DFT results

Calculations on ScIn3N4 (space group P-43m) with AM05 yield a maximum phonon frequency at Γ (simulation cell) of 604.7 1/cm and a mixing energy relative to InN and ScN in the F-43m structure of 4.859 meV/atom.
With MACE-MPA-0 (machine-learned potential), we obtain for SrIrFeGe2 (space group I-4m2) a maximum phonon frequency at Γ (simulation cell) of 218.7 1/cm.
With DFT-PBEsol, we obtain for Sr2SnTe3 (space group C2/m) a maximum phonon frequency at Γ (simulation cell) of 152.0 1/cm.
With PET-OMat-S (machine-learned potential), we obtain for Cs2Rh2NiS4 (space group Cmme) a maximum phonon frequency at Γ (simulation cell) of 376.0 1/cm and a total energy with respect to the Fmmm-ordered phase of 0.414 meV/atom.
With DFT (r2SCAN), we obtain for BaRa3Pd2O6 (space group C2) a maximum phonon frequency at Γ (simulation cell) of 593.6 1/cm.
Calculations on Sc2ZrPd3 (space group Immm) with PET-OMat-S (machine-learned potential) yield a maximum phonon frequency at Γ (simulation cell) of 212.2 1/cm.
Calculations on AgCuIn2S4 (space group I-4) with DFT-PBEsol yield a maximum phonon frequency at Γ (simulation cell) of 315.4 1/cm.
Calculations on HfCdGa2 (space group C2/m) with PET-OMat-S (machine-learned potential) yield a maximum phonon frequency at Γ (simulation cell) of 184.4 1/cm.
Calculations on Sr5Ca3Ru2N8 (space group P1) with DFT (r2SCAN) yield a maximum phonon frequency at Γ (simulation cell) of 707.2 1/cm.
With DFT (r2SCAN), we obtain for Ag3Al2GaS6 (space group P31m) a maximum phonon frequency at Γ (simulation cell) of 416.0 1/cm and a mixing energy relative to AgAlS2 and AgGaS2 in the P3m1 structure of 1.581 meV/atom.
Calculations on CuAgIn2Se4 (space group I-4) with DFT-PBEsol yield a maximum phonon frequency at Γ (simulation cell) of 209.1 1/cm and a mixing energy relative to CuInSe2 and AgInSe2 in the I-42d structure of 3.133 meV/atom.
With MACE-MPA-0 (machine-learned potential), we obtain for BaCu2O3 (space group Cmmm) a maximum phonon frequency at Γ (simulation cell) of 555.1 1/cm.